Computed values

Fr2AgI5 [Fmmm] by r²SCAN+rVV10 -> calculated band gap 1.37 eV